DFT results

Compound  Symmetry  Method  Result
cubic Bi4Th3  #220  r²SCAN  conventional cell volume (Z = 4) 902.4 Å³
HfNi2Si2  Fmmm  MACE-MPA-0 (machine-learned potential)  unit cell volume (20 atoms) 272.9 Å³
trigonal Co3NaSe6  #162  r²SCAN  unit cell volume (Z = 1) 217.2 Å³; volume per atom 21.72 Å³
Pt2CrTiO6  Pm  r²SCAN+U  volume of the conventional unit cell 866.4 Å³; number of formula units Z 8
monoclinic PSb5Sc6  #12  PET-MAD-S 1.6 (machine-learned potential)  unit cell volume (24 atoms) 585.5 Å³; volume per atom 24.40 Å³
monoclinic NbO8P2Sr  #12  SevenNet-0 (machine-learned potential)  cell volume 339.1 Å³; number of formula units Z 2
NbRh2Cu  P4/mmm  SevenNet-0 (machine-learned potential)  volume of the unit cell (4 atoms) 58.70 Å³
tetragonal TiVW  #129  AM05  volume of the unit cell (Z = 2) 89.17 Å³; volume per atom 14.86 Å³
monoclinic La4PPdSe2  #10  MS1  unit-cell volume (8 atoms) 226.3 Å³
Sc4NbP5  Immm  SevenNet-l3i5 (machine-learned potential)  unit cell volume 361.7 Å³; number of formula units Z 2
Pd2O3  Cmmm  PBE  volume of the unit cell (20 atoms) 234.8 Å³
trigonal PSn  #164  r²SCAN+D3(BJ)  unit-cell volume 101.5 Å³; number of atoms in the cell 4
ferroelectric LiNbO3  #161  PET-MAD-S 1.6 (machine-learned potential)  volume of the conventional unit cell (hexagonal axes, Z = 6) 315.9 Å³
B2 CuPd  -  CHGNet 0.3.0 (machine-learned potential)  unit-cell volume (Z = 1) 27.39 Å³; volume per atom 13.69 Å³
rhombohedral Hf15N28Y12  #166  r²SCAN  unit cell volume (hexagonal axes) 2109 Å³; number of formula units Z 3; volume per atom 12.78 Å³
α-Br4K2Zn  -  r²SCAN+rVV10  unit-cell volume (14 atoms) 447.3 Å³